At the r2SCAN meta-GGA level, Pd₈AlGe₂ in Immm, #71 shows a distance to the convex hull of 23 meV per atom, an energy of cohesion of 4.54 eV per atom, a density of states at the Fermi energy of 0.29 per eV per atom, a bare electronic specific heat coefficient γ of 7.6 mJ/(mol K²) and a crystallographic density D_x of 10.31 g cm⁻³.

According to r2SCAN+U, Ni₃Fe₂V(PO₄)₆ in R3, #146 has a distance to the convex hull of 109 meV per atom, a density of states at the Fermi energy of 0.18 per eV per atom, a bare electronic specific heat coefficient γ of 15.5 mJ/(mol K²) and a crystallographic density D_x of 3.59 g cm⁻³.

At the r2SCAN meta-GGA level, ErPa₄O₁₀ in I4/m, #87 (remark: 4f levels left out) shows a distance to the convex hull of 0.0 meV per atom, a density of states at the Fermi energy of 0.32 per eV per atom, a bare electronic specific heat coefficient γ of 11.2 mJ/(mol K²), a crystallographic density D_x of 10.43 g cm⁻³ and a net magnetic moment excluding 4f moments of 3 μB per formula unit.

At the r2SCAN+U level, Mn₆O₅F₇ in Amm2, #38 shows a distance to the convex hull of 38 meV per atom, a density of states at the Fermi energy of 0.11 per eV per atom, a bare electronic specific heat coefficient γ of 4.7 mJ/(mol K²) and a crystallographic density D_x of 4.38 g cm⁻³.

At the r2SCAN meta-GGA level, TaNb₂Al₂ in P4/mbm, #127 shows a distance to the convex hull of 11 meV per atom, an energy of cohesion of 5.95 eV per atom, a density of states at the Fermi energy of 0.33 per eV per atom, a bare electronic specific heat coefficient γ of 3.90 mJ/(mol K²), a crystallographic density D_x of 8.24 g cm⁻³ and a formation energy per atom including spin-orbit coupling of -0.348 eV per atom.

According to r2SCAN meta-GGA, La₅Ge₂C₂ in Pbam, #55 has a distance to the convex hull of 0.0 meV per atom, an energy of cohesion of 5.39 eV per atom, a density of states at the Fermi energy of 0.18 per eV per atom, a bare electronic specific heat coefficient γ of 3.69 mJ/(mol K²) and a crystallographic density D_x of 6.20 g cm⁻³.

According to r2SCAN meta-GGA, PaFe₃B in Pm3̄m, #221 has a distance to the convex hull of 127 meV per atom, an energy of cohesion of 5.40 eV per atom, a density of states at the Fermi energy of 0.28 per eV per atom, a bare electronic specific heat coefficient γ of 3.30 mJ/(mol K²), a crystallographic density D_x of 11.03 g cm⁻³ and a formation energy per atom including spin-orbit coupling of -0.116 eV per atom.

At the r2SCAN meta-GGA level, SrPd₃Zn₂ in P6/mmm, #191 shows a distance to the convex hull of 0.0 meV per atom, an energy of cohesion of 3.52 eV per atom, a density of states at the Fermi energy of 0.27 per eV per atom, a bare electronic specific heat coefficient γ of 3.90 mJ/(mol K²) and a crystallographic density D_x of 8.16 g cm⁻³.

According to r2SCAN meta-GGA, Sr₂CaPt₄Sn₃ in P4̄m2, #115 has a distance to the convex hull of 57 meV per atom, an energy of cohesion of 4.70 eV per atom, a density of states at the Fermi energy of 0.51 per eV per atom, a bare electronic specific heat coefficient γ of 12.0 mJ/(mol K²), a crystallographic density D_x of 9.39 g cm⁻³ and a formation energy per atom including spin-orbit coupling of -0.847 eV per atom.

At the r2SCAN meta-GGA level, Sc₂RhAl in P4/mmm, #123 shows a distance to the convex hull of 65 meV per atom, an energy of cohesion of 5.00 eV per atom, a density of states at the Fermi energy of 0.53 per eV per atom, a bare electronic specific heat coefficient γ of 5.00 mJ/(mol K²) and a crystallographic density D_x of 5.11 g cm⁻³.

According to r2SCAN meta-GGA, Pt₃P₂ in C2/c, #15 has a distance to the convex hull of 96 meV per atom, an energy of cohesion of 5.22 eV per atom, a density of states at the Fermi energy of 0.25 per eV per atom, a bare electronic specific heat coefficient γ of 2.95 mJ/(mol K²), a crystallographic density D_x of 13.74 g cm⁻³ and a formation energy per atom including spin-orbit coupling of -0.423 eV per atom.

Experimentally, Zr2Ni (I4/mcm) has a Sommerfeld coefficient of 14.55 mJ/(mol K²) (CuAl2 type) and a density of 7.234 g/cm³ (single crystal, 293 K). According to r2SCAN meta-GGA, C16 Zr₂Ni has a distance to the convex hull of 0.0 meV per atom, an energy of cohesion of 5.65 eV per atom, a density of states at the Fermi energy of 0.94 per eV per atom, a bare electronic specific heat coefficient γ of 6.69 mJ/(mol K²) and a crystallographic density D_x of 7.29 g cm⁻³.

At the r2SCAN meta-GGA level, Y₂Si in C2/m, #12 shows a distance to the convex hull of 100 meV per atom, an energy of cohesion of 4.90 eV per atom, a density of states at the Fermi energy of 0.32 per eV per atom, a bare electronic specific heat coefficient γ of 2.25 mJ/(mol K²) and a crystallographic density D_x of 4.42 g cm⁻³.

At the r2SCAN meta-GGA level, Mg₂Co₅GeB₂ in P4/mbm, #127 shows a distance to the convex hull of 25 meV per atom, an energy of cohesion of 4.53 eV per atom, a density of states at the Fermi energy of 0.26 per eV per atom, a bare electronic specific heat coefficient γ of 6.1 mJ/(mol K²) and a crystallographic density D_x of 6.89 g cm⁻³.

At the r2SCAN meta-GGA level, V₂PdPt₃ in Pmm2, #25 shows a distance to the convex hull of 5 meV per atom, an energy of cohesion of 5.63 eV per atom, a density of states at the Fermi energy of 0.53 per eV per atom, a bare electronic specific heat coefficient γ of 7.56 mJ/(mol K²), a crystallographic density D_x of 15.15 g cm⁻³ and a formation energy per atom including spin-orbit coupling of -0.538 eV per atom.

According to r2SCAN meta-GGA, Sc₂W₄Zn₃C₃ in C2/c, #15 has a distance to the convex hull of 27 meV per atom, an energy of cohesion of 5.89 eV per atom, a density of states at the Fermi energy of 0.42 per eV per atom, a bare electronic specific heat coefficient γ of 11.9 mJ/(mol K²), a crystallographic density D_x of 10.56 g cm⁻³ and a formation energy per atom including spin-orbit coupling of -0.280 eV per atom.

At the r2SCAN meta-GGA level, TaFeRuGe in F4̄3m, #216 shows a distance to the convex hull of 102 meV per atom, an energy of cohesion of 5.94 eV per atom, a density of states at the Fermi energy of 0.30 per eV per atom, a bare electronic specific heat coefficient γ of 2.80 mJ/(mol K²), a crystallographic density D_x of 12.15 g cm⁻³ and a formation energy per atom including spin-orbit coupling of -0.247 eV per atom.

At the r2SCAN meta-GGA level, Y6Rh5Ir in Cmmm shows a distance to the convex hull of 1 meV per atom, an energy of cohesion of 5.80 eV per atom, a density of states at the Fermi energy of 0.38 per eV per atom, a bare electronic specific heat coefficient γ of 10.8 mJ/(mol K²), a crystallographic density D_x of 8.61 g cm⁻³ and a formation energy per atom including spin-orbit coupling of -0.873 eV per atom.

According to r2SCAN meta-GGA, CaLu2 in Fd-3m has a distance to the convex hull of 238 meV per atom, an energy of cohesion of 3.34 eV per atom, a density of states at the Fermi energy of 1.30 per eV per atom, a bare electronic specific heat coefficient γ of 9.18 mJ/(mol K²) and a crystallographic density D_x of 6.23 g cm⁻³.

At the r2SCAN meta-GGA level, BaPdIn in P2₁3, #198 shows a distance to the convex hull of 21 meV per atom, an energy of cohesion of 3.51 eV per atom, a density of states at the Fermi energy of 0.57 per eV per atom, a bare electronic specific heat coefficient γ of 3.99 mJ/(mol K²) and a crystallographic density D_x of 6.31 g cm⁻³.

At the r2SCAN meta-GGA level, Zr₆P₅ in C2/m, #12 shows a distance to the convex hull of 63 meV per atom, an energy of cohesion of 6.06 eV per atom, a density of states at the Fermi energy of 0.48 per eV per atom, a bare electronic specific heat coefficient γ of 12.5 mJ/(mol K²) and a crystallographic density D_x of 5.38 g cm⁻³.

At the r2SCAN meta-GGA level, Sc₃HfTi₂N₆ in C2/m, #12 shows a distance to the convex hull of 28 meV per atom, an energy of cohesion of 6.79 eV per atom, a density of states at the Fermi energy of 0.31 per eV per atom, a bare electronic specific heat coefficient γ of 8.8 mJ/(mol K²), a crystallographic density D_x of 6.36 g cm⁻³ and a formation energy per atom including spin-orbit coupling of -2.074 eV per atom.

At the r2SCAN+rVV10 level, TlAgSbBr₆ in P3̄1c, #163 shows a distance to the convex hull of 55 meV per atom, an energy of cohesion of 2.49 eV per atom, a density of states at the Fermi energy of 0.49 per eV per atom, a bare electronic specific heat coefficient γ of 10.44 mJ/(mol K²), a crystallographic density D_x of 5.23 g cm⁻³ and a formation energy per atom including spin-orbit coupling of -0.561 eV per atom.

At the r2SCAN meta-GGA level, SrPtIn in P6̄2m, #189 shows a distance to the convex hull of 28 meV per atom, an energy of cohesion of 4.15 eV per atom, a density of states at the Fermi energy of 0.52 per eV per atom, a bare electronic specific heat coefficient γ of 3.69 mJ/(mol K²), a crystallographic density D_x of 9.01 g cm⁻³ and a formation energy per atom including spin-orbit coupling of -0.820 eV per atom.